- Mo1 Nb2 Ta4 (No. 65): DFT (r2SCAN) volume of the conventional unit cell 253.5 Å³, number of atoms in the cell 14